Simulation summary

We ran MACE-MPA-0 (machine-learned potential) on half-Heusler TiRuSb (F-43m) and found that its volume of the conventional unit cell (Z = 4) is 230.5 Å³.

We ran DFT (PBEsol) on Al (P6/mmm) and found that its volume of the conventional unit cell is 50.42 Å³, its number of atoms in the cell is 3 and its volume per atom is 16.81 Å³.

We ran r2SCAN+D3(BJ) on Ga2PSb (I-42d) and found that its volume of the conventional unit cell is 380.3 Å³ and its number of atoms in the cell is 16.

We ran DFT (r2SCAN) on KIF4 (I4/mcm) and found that its volume of the conventional unit cell is 456.2 Å³ and its number of atoms in the cell is 24.

We ran PET-OMat-S (machine-learned potential) on VIr3 (P6_3/mmc) and found that its volume of the conventional unit cell (8 atoms) is 112.7 Å³.

When In3PTe3 (R3m) is calculated with r2SCAN+rVV10, the volume of the conventional unit cell (hexagonal axes) is 689.4 Å³ and the number of formula units Z is 3.

When Ba3SnP3 (Pnma) is calculated with r2SCAN+rVV10, the volume of the conventional unit cell is 879.2 Å³, the number of formula units Z is 4 and the volume per atom is 31.40 Å³.

We ran DFT (PBEsol) on KLiBe2P2 (P-3m1) and found that its volume of the conventional unit cell (6 atoms) is 99.77 Å³ and its volume per atom is 16.63 Å³.

We ran DFT (PBEsol) on Na2BeGeSe4 (I-4) and found that its volume of the conventional unit cell (16 atoms) is 379.7 Å³.

We ran DFT (r2SCAN) on TaNi6Al (P6_3/mmc) and found that its volume of the conventional unit cell is 183.0 Å³ and its number of formula units Z is 2.

We ran DFT (r2SCAN) on Zn5In2Te6Se2 (Cm) and found that its volume of the conventional unit cell is 887.4 Å³ and its number of atoms in the cell is 30.

When Ni3Pd3Sn2 (Pm) is calculated with WC, the volume of the conventional unit cell is 114.8 Å³ and the number of atoms in the cell is 8.